First-principles data

HSE06 + SOC gives n-type conduction in tetragonal O6TiZr2 in P42/mnm a Seebeck coefficient at 600 K and a carrier concentration of 1e+18 cm⁻³ of -818 μV K⁻¹, a Seebeck coefficient at 600 K and a carrier concentration of 1e+19 cm⁻³ of -619 μV K⁻¹, a Seebeck coefficient at 600 K and a carrier concentration of 1e+20 cm⁻³ of -421 μV K⁻¹ and a Seebeck coefficient at 600 K and a carrier concentration of 1e+21 cm⁻³ of -224 μV K⁻¹.
r2SCAN + SOC predicts that rhombohedral AuCrSe2 in R-3m has a selenium orbital moment m_orb for S ∥ a of 0.001 Bohr magnetons.
PBEsol + SOC predicts that Hf2S in P63/mmc has an ωp of 3.1 eV, a ⟨v_F²⟩^(1/2) of 0.38 ×10⁶ m/s, a DOS at EF summed over both spin channels of 0.48 per eV per atom, an electron-phonon coupling parameter λep of 0.32, a transport electron-phonon coupling constant of 0.38 and a phonon energy at which the cumulative transport electron-phonon coupling reaches half its total of 14 meV.
GGA-PBEsol predicts that BaTiSe3 in P4mm has a ΔHf of -1.46 eV/atom.
HSE gives a Sc interstitial in half-Heusler AuScSn in F-43m (remark: further charges may be stable) a triple donor level (3+/2+) above Ev of 0.14 eV, a triple donor level (3+/2+) below Ec of 0.17 eV, a double donor level (2+/+) above Ev of 0.23 eV, a double donor level (2+/+) below Ec of 0.07 eV, a donor level (+/0) above Ev of 0.29 eV and a donor ionization energy (+/0) of 0.02 eV.
HSE predicts that Ho2O7Ru2 pyrochlore (remark: 4f levels left out) has a calculated E_gap of 1.57 eV.
r²SCAN gives cubic Al12Mo in Im-3 a ΔHf of -0.11 eV/atom.
r²SCAN gives Pt7InP2 in I4/mmm a calculated electronic band gap Eg with SOC included of 0.00 eV.
r²SCAN predicts that monoclinic BiLa3O6 in P21/m (partner: Pd(001), face: (0 0 1)) has an adhesion work on the Pd(001) surface (r2SCAN meta-GGA) of 1.04 J/m2, a r2SCAN wetting ratio with Pd(001) of 0.30 and an interfacial energy with Pd(001) (r2SCAN) of 1.50 J/m2.
r2SCAN+U and HSE06 predicts that orthorhombic O7P2V in Fdd2 has a ν of the strongest IR band of 1265 1/cm, an intensity of the strongest infrared line of 1415 km/mol, an IR intensity summed over all modes of 8521 km/mol and an ωLO,max of 1368 1/cm.
PBEsol + SOC gives tetragonal Hf2NbTe2 in I4/mmm a phonon energy at which the cumulative resistivity at 77 K reaches 50% of its total of 13 meV.
r2SCAN + SOC predicts that free holes in cubic AsLiMg in F-43m has a peak relaxation-time-normalized power factor at room temperature with S at least 100 μV K⁻¹ in absolute value of 11 ×10¹⁰ W/(m K² s).
the study of a defect in DD-RSH-CAM (with r2SCAN's lattice and size correction) gives a substitutional Na impurity at the Sr site in trigonal O9PtSr3Ti2 in P-3c1 a depth of the defect donor level below the conduction band edge (DD-RSH-CAM functional) of 3.77 eV, a defect acceptor ionization energy EA − EV from DD-RSH-CAM of 0.77 eV and a DD-RSH-CAM energy separation between the deepest defect level and the nearer of the VBM and CBM of 0.77 eV.
r²SCAN predicts that orthorhombic Ag4Si4Y3 in Immm has a partial DOS of Y 4d states at EF per eV and Y atom of 0.38, a partial DOS of Ag 4d states at EF per eV and Ag atom of 0.055 and a partial DOS of Si 3p states at EF per eV and Si atom of 0.18.
r2SCAN+rVV10 with HSE06 band edges predicts that bcc V(110) on ferroelectric orthorhombic ZrO2(210), coincidence cell 2 (remark: this method failed a lab check: a barrier's change between two metals on one substrate) has a Schottky barrier Φn of 1.07 eV and a Schottky barrier Φp of 4.43 eV.
r2SCAN+rVV10 gives tetragonal GeLi15Mg4 in P4/mmm a volume of 19.1 Å³ per atom.
r²SCAN gives monoclinic GeIn2Ti in Pc a volume of 21.5 Å³ per atom.
r2SCAN + SOC gives hexagonal HfMnNi6 in P63/mmc an orbital contribution to the Hf magnetic moment with spins oriented along the c axis of -0.008 Bohr magnetons.
r2SCAN+rVV10 with HSE06 band edges gives cubic PbS(100) on α-BaCu2S2(100) a hole barrier from the film into the substrate of 0.457 eV and an electron barrier from the substrate into the film of -1.13 eV.
r2SCAN + SOC predicts that n-type conduction in rhombohedral As4Ga4HgS in R3m (remark: The undoped crystal's own electrons and holes change the coefficient by 10 μV/K or more up to 10¹⁸ per cm³ at 900 K, and the second set's often at heavier doping and lower temperature too. Those values hang on the gap, and on giving electrons and holes the same relaxation time. r2SCAN usually makes a gap too narrow. HSE06 gives these bands a gap of 1.01 eV) has a peak relaxation-time-normalized power factor at 900 K with S at least 100 μV K⁻¹ in absolute value of 4.6 ×10¹⁰ W/(m K² s).
GGA-PBEsol predicts that cubic AsF6K2Rb in Fm-3m has an optical absorption threshold at 10 per micron of 4.165 eV, a power reflection coefficient at 589 nm of 5.613 %, a refractive index at 589 nm of 1.621, an imaginary part of the refractive index at 589 nm of 0.000, a refractive index at 193 nm of 1.486 and an imaginary part of the refractive index at 193 nm of 0.051.
r2SCAN+rVV10 gives a-C52H48 (ρ = 1.693 g/cm³) (remark: a learned potential made the glass) a harmonic vibrational heat capacity per unit mass at 500 K of 1.81 kJ/(kg K) and a harmonic vibrational heat capacity per unit mass at 600 K of 2.09 kJ/(kg K).
PBE0 predicts that Ca on Hf's site next to N on O's site in monoclinic HfO2 in P21/c (remark: the host may rearrange around Ca_Hf–N_O(+4); Ca_Hf–N_O(+4) may not be converged; the host may rearrange around Ca_Hf(0)) has a complex binding energy (energy released on pairing) for (Ca_Hf–N_O)⁴⁺ from Ca_Hf⁰ + N_O⁴⁺ of 1.85 eV.
r2SCAN+rVV10 with dielectric-dependent hybrid r2SCAN band edges predicts that cubic GaSb(110) on chalcopyrite AgAlTe2(110), coincidence cell 3 (remark: this method missed its lab check) has a hole barrier from the film into the substrate of 0.97 eV and an electron barrier from the substrate into the film of -0.74 eV.